Simulation summary

formula; symmetry; system; functional; result
half-Heusler HfPtSn; -; -; r²SCAN+rVV10, corrected for spin-orbit coupling; formation energy -1.09 eV per atom
cubic Fr2CuMoCl6; Fm-3m, #225; -; r²SCAN+U+rVV10; "electrons per atom (filled shells, Cu 3d) 9.8; band centre from the valence band top (filled shells, Cu 3d) -0.50 eV; electrons per atom (filled shells, Mo 4d) 4.5; band centre from the valence band top (filled shells, Mo 4d) -3.58 eV; electrons per atom (filled shells, Cl 3p) 5.6; band centre from the valence band top (filled shells, Cl 3p) -3.34 eV"
monoclinic BaSc2Si3O10; P21/m, #11; at 600 K; r2SCAN meta-GGA; "lattice thermal conductivity (a) 2.5 W/(m K); lattice thermal conductivity (b) 2.3 W/(m K); lattice thermal conductivity (c) 2.7 W/(m K)"
triclinic Cs3B3Se10; P-1, #2; -; r²SCAN+rVV10; "energy above hull 0.0 meV/atom; cohesive energy 3.68 eV/atom; density 4.45 g/cm³"
MgZn3Ga; P21/m; -; r2SCAN meta-GGA; "plasma frequency 5.34 eV; rms Fermi velocity 9.33 ×10⁵ m/s; resistivity times mean free path 17.6 ×10⁻¹⁶ Ω m²; lowest plasma frequency 4.59 eV; highest plasma frequency 5.70 eV; resistivity times mean free path along best axis 15.3 ×10⁻¹⁶ Ω m²"
hexagonal ScZrRh6; P63/mmc, #194; -; r2SCAN meta-GGA; "width of hyperbolic range 0.00 eV; mean interband ε2 from 800 to 2500 nm 68"
orthorhombic ordered Cd0.75Hg0.25S; Amm2, #38; +1.5% biaxial strain in the (010) plane; r2SCAN meta-GGA; electron effective mass 0.13 electron masses
Zn3TeS2; Cc; Zn vacancy, site 4a at 0.04 0.24 0.5; r²SCAN with HSE06 band edges; emission width at 300 K (electron capture at charge -1) 0.36 eV